Crystal, Symmetry, Theory, Result, lab value
VOBr, R3̄m, r2SCAN+rVV10, density 5.10 g/cm3; cohesive energy of the solid 5.06 eV per atom, VOBr (Pmmn): density 4.53 g/cm³ (X-ray density)
NbOF₃, Imm2, r2SCAN+rVV10, density 4.30 g/cm3; ΔE vs. competing phases 71 meV atom⁻¹; cohesive energy of the solid 5.67 eV per atom, -
FeMo₂O₇, P2₁/c, r2SCAN+U, density 3.19 g/cm3, -
ThMnPdSi2, P42/mmc, DFT-r2SCAN, density 8.43 g/cm3; cohesive energy of the solid 5.32 eV per atom; total DOS at the Fermi energy 0.451 per eV per atom, -
LiGa₃O₂F₆, P3̄m1, DFT-r2SCAN, density 4.57 g/cm3; ΔE vs. competing phases 45 meV atom⁻¹; cohesive energy of the solid 4.44 eV per atom, -
TaO(PO₄), P2₁/c, DFT-r2SCAN, density 5.45 g/cm3; cohesive energy of the solid 6.44 eV per atom, -
MnNbI₆, R3, r2SCAN+U+rVV10, density 5.14 g/cm3; ΔE vs. competing phases 25 meV atom⁻¹; total DOS at the Fermi energy 0.15 per eV per atom, -
Cr₃Ge, Pm3̄n, DFT-PBE, density 7.89 g/cm3; ΔE vs. competing phases -109 meV atom⁻¹; cohesive energy of the solid 4.13 eV per atom; total DOS at the Fermi energy 0.79 per eV per atom, density 7.28 g/cm³ (cubic)
RbNiFeF₆, F4̄3m, DFT-r2SCAN, density 4.18 g/cm3; ΔE vs. competing phases 28 meV atom⁻¹; cohesive energy of the solid 4.30 eV per atom, -
CeU₂O₇, Cm, r2SCAN+U, density 9.69 g/cm3; ΔE vs. competing phases 125 meV atom⁻¹, -
Cs₄Mo₂O₇(O₂), Cm, r2SCAN+U, density 4.29 g/cm3; ΔE vs. competing phases 43 meV atom⁻¹, -
TlAg₄VO₄, F4̄3m, r2SCAN+rVV10, density 7.67 g/cm3; cohesive energy of the solid 4.20 eV per atom, -
CaY2Cu3Si3, P-6m2, DFT-r2SCAN, density 4.74 g/cm3; ΔE vs. competing phases 3 meV atom⁻¹; cohesive energy of the solid 4.65 eV per atom; total DOS at the Fermi energy 0.30 per eV per atom, -
MgRh₂Pb, Fm3̄m, DFT-r2SCAN, density 11.10 g/cm3; cohesive energy of the solid 4.22 eV per atom; total DOS at the Fermi energy 0.50 per eV per atom, -
Na₄SrBi₂, R3̄m, r2SCAN+rVV10, density 4.58 g/cm3; ΔE vs. competing phases 27 meV atom⁻¹; cohesive energy of the solid 2.30 eV per atom, -
KPdTe, P4/nmm, r2SCAN+rVV10, density 5.47 g/cm3; ΔE vs. competing phases 146 meV atom⁻¹; cohesive energy of the solid 3.26 eV per atom; total DOS at the Fermi energy 0.80 per eV per atom, -